First-principles data

Q: What does r2SCAN+rVV10 give for ZnSe(110)/GaP(110) (remark: this method missed its lab check)?
A: The conduction band offset E$_c$(film) − E$_c$(substrate) is -0.37 eV.